First-principles data

Calculations on the (110) surface of L21 SnCuNi₂ with RPBE yield an E_ads of OH (RPBE) of 0.25 eV, an E_ads(Cl) from RPBE of -0.79 eV and a RPBE adsorption energy difference ΔE_Cl − ΔE_OH of -1.044 eV.